formula	symmetry	method	remark	magnetic moment [μB/formula unit]
CdCoC2O6	R-3	r2SCAN meta-GGA	another spin order may be lower	3.0
SrCuScS3	Cmcm	r2SCAN meta-GGA	-	0.00
Ce$_3$Sc$_4$O$_{12}$	#146	r2SCAN meta-GGA	-	0.00
BiSb(PO$_4$)$_2$	#6	r²SCAN+rVV10	-	0.00
Hf$_2$Ir$_4$InSn	#123	DFT (PBEsol)	-	0.00
ErTeF	#129	HSE06 hybrid DFT	another spin order may be lower	2.59
SrAl$_2$Te$_4$	#97	r²SCANh	-	0.00
MnSe	#194	HSEsol	not the ground state	4.91
BaPbZr$_2$O$_6$	#26	r2SCAN meta-GGA	-	0.00
Li$_2$CuPO$_4$	#31	r2SCAN meta-GGA	-	0.00
Cs$_2$CoSiO$_5$	#160	r²SCAN+U	-	0.00
ZrFe$_3$Si$_2$	#12	r2SCAN meta-GGA	-	0.00
Hf$_3$Mo$_9$N$_{16}$	#10	r2SCAN meta-GGA	the magnetic order is undecided	1.04
Fe$_4$CoAl	#123	r2SCAN meta-GGA	-	12.05
Sr$_2$SnTe$_3$	#164	r²SCAN+rVV10	-	0.00
B2 CoGa	-	r2SCAN meta-GGA	-	0.00